DFT results

Crystal & Space group & System & measured & Method & Result \\
\hline
Sc$_5$CoAu$_2$ & Pbam & - & - & r²SCAN & magnetic moment 0.00 μB/atom \\
BaLuCu$_2$Ge$_2$ & P$\bar{3}$m1 & - & - & PET-OMat-S (machine-learned potential) & K$_0$ 64 GPa \\
Sn2ZrF8 & C2/m & +2.4% biaxial strain in the (001) plane & - & DD-RSH-CAM & theoretical energy band gap 7.01 eV \\
KAlO$_2$ (potassium metaaluminate) & Pbca & -1.6% isotropic strain within the (001) plane & unstrained KAlO2 (Pbca): refractive index = 1.603 (at 589 nm) & GGA-PBEsol & lowest q = 0 optical phonon frequency ν$_{opt}$ (minus sign if imaginary) 28.98 1/cm; mean electronic dielectric constant ε$_∞$ 2.781; n$_{avg}$ (long-wavelength limit, mean over directions) 1.668 \\